{"formula": "tetragonal intermetallic Y4Ni3In16", "sg": "P4/mmm", "xc": "r2SCAN", "imaginary dielectric function ε_2 (interband only) at 3 eV": 15, "imaginary dielectric function ε_2 (interband only) at 5 eV": 6.7}
{"formula": "orthorhombic intermetallic MgHf5Co6", "sg": "Immm", "xc": "r2SCAN", "ω_p [eV]": 3.22, "square root of the mean-square Fermi velocity [×10⁵ m/s]": 4.51, "product of resistivity and mean free path [×10⁻¹⁶ Ω m²]": 22.7, "minimum plasma frequency [eV]": 2.80, "largest intraband plasma frequency [eV]": 3.47, "ρλ product along the best axis [×10⁻¹⁶ Ω m²]": 19.8}